revTPSS gives Sr2Bi [I4/mmm] a conventional cell volume of 471.8 Å³ and a number of atoms in the cell of 12.
TM gives Mo3AsP2 [R32] a cell volume V (hexagonal axes) of 265.9 Å³, a number of formula units Z of 3 and a volume per atom of 14.77 Å³.